r2SCAN run on Ta2O3F3 in I213, no. 199, (1 0 0) face finished: electron work function = 5.16 eV
r2SCAN run on iridium tantalum oxide (IrTaO4) in I41md, no. 109 finished: elastic stiffness C11 = 554 GPa, elastic stiffness C12 = 35.7 GPa, elastic stiffness C13 = 213 GPa, elastic stiffness C33 = 356 GPa, elastic stiffness C44 = 88.7 GPa, elastic stiffness C66 = 28.6 GPa
r2SCAN+U run on zinc chromium fluoride (ZnCrF6) in R-3, no. 148 finished: Zn-projected mean phonon frequency = 178 cm^-1, Cr-projected mean phonon frequency = 382 cm^-1, F-projected mean phonon frequency = 306 cm^-1
HSE06+SOC run on bismuth tin selenide (Bi2Sn3Se6) in R-3m, no. 166, holes finished: 900 K Seebeck coefficient when doped to 1e+18 carriers per cubic centimeter = 97 uV/K, 900 K Seebeck coefficient when doped to 1e+19 carriers per cubic centimeter = 111 uV/K, 900 K Seebeck coefficient when doped to 1e+20 carriers per cubic centimeter = 184 uV/K, 900 K Seebeck coefficient when doped to 1e+21 carriers per cubic centimeter = 90 uV/K
r2SCAN run on Y6Pd2C in P21/c finished: number of electrons per f.u. not assigned to any atom = 0.45
r2SCAN+rVV10 run on CaAu2SnS4 in I222 finished: conduction-band mass along the layers = 0.35 m0, density of states effective mass for electrons = 0.51 m0, conduction band effective density of states N_c at 300 K = 9.1e+18 cm⁻³, energy separation to the next conduction band = 1.13 eV, valence-band hole effective mass = 0.66 m0, in-plane m_h* = 0.75 m0
r2SCAN with HSE06 band edges run on copper selenophosphate (Cu3PSe4) in Pmn21, no. 31, Se-site N, at (0, 0.15, 0.62) on Wyckoff site 2a, growth optimized to form this defect finished: midgap formation energy = 1.59 eV
r2SCAN+DMFT at 600 K with a fixed double counting run on Mn2CoAl in F-43m, double counting: fixed, bands: r2scan, kelvin: 600 finished: magnetic-ion PDOS normalized to the total DOS at the poorer DMFT gap edge (0 when the gap is absent or determined by a wide band) = 0.00 %, average long-lived magnetic moment of the Mn atoms from DMFT = 1.43 μ_B